Calculated properties

SrAlSiN3 [P21], holes by r²SCAN+SOC → absolute Seebeck coefficient S(T = 300 K) at doping level N = 1e+18 cm⁻³ 526 μV/K, absolute Seebeck coefficient S(T = 300 K) at doping level N = 1e+19 cm⁻³ 330 μV/K, absolute Seebeck coefficient S(T = 300 K) at doping level N = 1e+20 cm⁻³ 147 μV/K, absolute Seebeck coefficient S(T = 300 K) at doping level N = 1e+21 cm⁻³ 47 μV/K
LiAgV2O4F4 [P2/c], mobile electrons by HSE06+SOC (remark: The electrons are so heavy that they may hop rather than move in bands, which the calculation assumes) → absolute Seebeck coefficient S(T = 300 K) at doping level N = 1e+18 cm⁻³ -830 μV/K, absolute Seebeck coefficient S(T = 300 K) at doping level N = 1e+19 cm⁻³ -632 μV/K, absolute Seebeck coefficient S(T = 300 K) at doping level N = 1e+20 cm⁻³ -433 μV/K, absolute Seebeck coefficient S(T = 300 K) at doping level N = 1e+21 cm⁻³ -235 μV/K
BaBiNbO6 [P-31c], electrons by HSE06+SOC → absolute Seebeck coefficient S(T = 300 K) at doping level N = 1e+18 cm⁻³ -534 μV/K, absolute Seebeck coefficient S(T = 300 K) at doping level N = 1e+19 cm⁻³ -338 μV/K, absolute Seebeck coefficient S(T = 300 K) at doping level N = 1e+20 cm⁻³ -154 μV/K, absolute Seebeck coefficient S(T = 300 K) at doping level N = 1e+21 cm⁻³ -25 μV/K
Ag2SiSe3 [P21/c], electrons by HSE06+SOC → absolute Seebeck coefficient S(T = 300 K) at doping level N = 1e+18 cm⁻³ -275 μV/K, absolute Seebeck coefficient S(T = 300 K) at doping level N = 1e+19 cm⁻³ -107 μV/K, absolute Seebeck coefficient S(T = 300 K) at doping level N = 1e+20 cm⁻³ -30 μV/K
AgCuZnSnTe4 [I-4], mobile electrons by r²SCAN+SOC (remark: The undoped crystal's own electrons and holes change the coefficient by 10 μV/K or more up to 10¹⁹ per cm³ at 300 K, up to 10²⁰ at 600 K and up to 10²⁰ at 900 K, and the second set's often at heavier doping and lower temperature too. Those values hang on the overlap, and on giving electrons and holes the same relaxation time. r2SCAN can close a real gap. HSE06 gives these bands a gap of 0.24 eV) → absolute Seebeck coefficient S(T = 300 K) at doping level N = 1e+18 cm⁻³ -18 μV/K, absolute Seebeck coefficient S(T = 300 K) at doping level N = 1e+19 cm⁻³ -25 μV/K, absolute Seebeck coefficient S(T = 300 K) at doping level N = 1e+20 cm⁻³ -54 μV/K, absolute Seebeck coefficient S(T = 300 K) at doping level N = 1e+21 cm⁻³ -23 μV/K
CaMg3O4 [Pmmm], hole carriers by HSE06+SOC → absolute Seebeck coefficient S(T = 300 K) at doping level N = 1e+18 cm⁻³ 625 μV/K, absolute Seebeck coefficient S(T = 300 K) at doping level N = 1e+19 cm⁻³ 428 μV/K, absolute Seebeck coefficient S(T = 300 K) at doping level N = 1e+20 cm⁻³ 239 μV/K, absolute Seebeck coefficient S(T = 300 K) at doping level N = 1e+21 cm⁻³ 92 μV/K
Rh2WO6 [P42/mnm], mobile electrons by HSE06+SOC → absolute Seebeck coefficient S(T = 300 K) at doping level N = 1e+18 cm⁻³ -444 μV/K, absolute Seebeck coefficient S(T = 300 K) at doping level N = 1e+19 cm⁻³ -251 μV/K, absolute Seebeck coefficient S(T = 300 K) at doping level N = 1e+20 cm⁻³ -93 μV/K, absolute Seebeck coefficient S(T = 300 K) at doping level N = 1e+21 cm⁻³ -53 μV/K
Li3PrSb2 [P-3m1], hole carriers by HSE06 → absolute Seebeck coefficient S(T = 300 K) at doping level N = 1e+18 cm⁻³ 46 μV/K, absolute Seebeck coefficient S(T = 300 K) at doping level N = 1e+19 cm⁻³ 158 μV/K, absolute Seebeck coefficient S(T = 300 K) at doping level N = 1e+20 cm⁻³ 50 μV/K
Ba2Si [Pnma], electrons by HSE06+SOC → absolute Seebeck coefficient S(T = 300 K) at doping level N = 1e+18 cm⁻³ -351 μV/K, absolute Seebeck coefficient S(T = 300 K) at doping level N = 1e+19 cm⁻³ -169 μV/K, absolute Seebeck coefficient S(T = 300 K) at doping level N = 1e+20 cm⁻³ -57 μV/K
calcium tellurate [Pbcn], mobile electrons by HSE06+SOC → absolute Seebeck coefficient S(T = 300 K) at doping level N = 1e+18 cm⁻³ -417 μV/K, absolute Seebeck coefficient S(T = 300 K) at doping level N = 1e+19 cm⁻³ -226 μV/K, absolute Seebeck coefficient S(T = 300 K) at doping level N = 1e+20 cm⁻³ -77 μV/K
Ag2GeS3 [Imm2], mobile electrons by HSE06+SOC → absolute Seebeck coefficient S(T = 300 K) at doping level N = 1e+18 cm⁻³ -292 μV/K, absolute Seebeck coefficient S(T = 300 K) at doping level N = 1e+19 cm⁻³ -122 μV/K, absolute Seebeck coefficient S(T = 300 K) at doping level N = 1e+20 cm⁻³ -46 μV/K
palladium tetrafluoride [Fdd2], mobile electrons by HSE06+SOC (remark: The electrons are so heavy that they may hop rather than move in bands, which the calculation assumes) → absolute Seebeck coefficient S(T = 300 K) at doping level N = 1e+18 cm⁻³ -809 μV/K, absolute Seebeck coefficient S(T = 300 K) at doping level N = 1e+19 cm⁻³ -611 μV/K, absolute Seebeck coefficient S(T = 300 K) at doping level N = 1e+20 cm⁻³ -412 μV/K, absolute Seebeck coefficient S(T = 300 K) at doping level N = 1e+21 cm⁻³ -213 μV/K